wurtzite cobalt(II) oxide / r2SCAN+U shifted to the HSE06 gap / calculated onset above band gap: 1.17 eV / onset of direct absorption at 10 per μm: 4.05 eV / direct absorption at 589 nm: 0.00 per μm / efficiency of an ideal solar cell 0.5 μm thick by direct absorption: 2.6 %
anti-Th3P4-type La$_{4}$Sb$_{3}$ / r2SCAN+rVV10 / electrons per atom (filled shells, Sb 5p): 3.6 / band centre from the Fermi level (filled shells, Sb 5p): -2.55 eV